Simulation summary

Within r2SCAN, TiVB2 [Pmc2_1] (2 + 2 superlattice) is found to have a mean Ti–neighbor distance (7 nearest neighbors) of 2.331 Å.